DFT results

* Mg2InGa3O8 (R-3m): PW91 unit cell volume (hexagonal axes) 488.1 Å³, number of formula units Z 3